Simulation summary

We ran r2SCAN+rVV10 on Tl3Er2SbS6 (#12) (remark: 4f levels left out) and found that its distance to the convex hull is 11 meV atom⁻¹, its crystal density is 6.90 g cm⁻³ and its energy of formation including the spin-orbit interaction is -1.253 eV atom⁻¹. When C12H16F4O4 (P-1) is calculated with r2SCAN+rVV10, the distance to the convex hull is 214 meV atom⁻¹, the atomisation energy per atom is 4.60 eV atom⁻¹ and the crystal density is 1.68 g cm⁻³. When TlPrP2S7 (P21/c) is calculated with r2SCAN+rVV10 (remark: 4f levels left out), the distance to the convex hull is 0.0 meV atom⁻¹, the crystal density is 3.90 g cm⁻³ and the energy of formation including the spin-orbit interaction is -0.885 eV atom⁻¹. When ZnNiTiO(PO4)2 (Pnma) is calculated with r2SCAN+U, the distance to the convex hull is 44 meV atom⁻¹ and the crystal density is 3.84 g cm⁻³. When TlCuAlF6 (C2) is calculated with r2SCAN+U, the distance to the convex hull is 35 meV atom⁻¹, the crystal density is 4.88 g cm⁻³ and the energy of formation including the spin-orbit interaction is -2.753 eV atom⁻¹. We ran r2SCAN+U+rVV10 on CsTlFe2Cl6 (#15) and found that its distance to the convex hull is 109 meV atom⁻¹, its crystal density is 3.66 g cm⁻³ and its energy of formation including the spin-orbit interaction is -1.354 eV atom⁻¹. We ran r2SCAN+U+rVV10 on CdI2-type MnI2 and found that its distance to the convex hull is 0.0 meV atom⁻¹, its crystal density is 5.04 g cm⁻³ and its energy of formation including the spin-orbit interaction is -0.831 eV atom⁻¹. As measured, MnI2 (P-3m1) has a density of 5 g/cm³ (given as specific gravity) and a formation enthalpy of -58 kcal/mol (298 K). When Tl2BaTiS4 (#31) is calculated with r2SCAN+rVV10, the distance to the convex hull is 91 meV atom⁻¹, the atomisation energy per atom is 4.33 eV atom⁻¹, the crystal density is 4.90 g cm⁻³ and the energy of formation including the spin-orbit interaction is -1.279 eV atom⁻¹. When LuFeTeO6 (#163) is calculated with r2SCAN+U, the distance to the convex hull is 4 meV atom⁻¹, the crystal density is 6.93 g cm⁻³ and the energy of formation including the spin-orbit interaction is -2.163 eV atom⁻¹. We ran r2SCAN+rVV10 on C18H14O (#2) and found that its distance to the convex hull is 163 meV atom⁻¹, its atomisation energy per atom is 5.33 eV atom⁻¹ and its crystal density is 1.39 g cm⁻³. We ran r2SCAN on Na3RhH4 (#63) and found that its distance to the convex hull is 7 meV atom⁻¹, its atomisation energy per atom is 2.59 eV atom⁻¹ and its crystal density is 2.75 g cm⁻³. When NdP5O14 (#14) is calculated with r2SCAN (remark: 4f levels left out), the distance to the convex hull is 0.0 meV atom⁻¹ and the crystal density is 3.35 g cm⁻³. Experimentally, it has a density of 3.5 g/cm³ (monoclinic I). We ran r2SCAN+U on Ba4YCo3O12 (#8) and found that its distance to the convex hull is 19 meV atom⁻¹ and its crystal density is 6.17 g cm⁻³. We ran r2SCAN+U on NaLi2PuCl8 (#2) and found that its distance to the convex hull is 100 meV atom⁻¹ and its crystal density is 2.90 g cm⁻³. We ran r2SCAN on AgNb(PO4)2 (#12) and found that its distance to the convex hull is 16 meV atom⁻¹, its atomisation energy per atom is 5.50 eV atom⁻¹ and its crystal density is 3.59 g cm⁻³. When Pb2BiF11 (#72) is calculated with r2SCAN, the distance to the convex hull is 17 meV atom⁻¹, the atomisation energy per atom is 3.47 eV atom⁻¹, the crystal density is 6.29 g cm⁻³ and the energy of formation including the spin-orbit interaction is -2.119 eV atom⁻¹.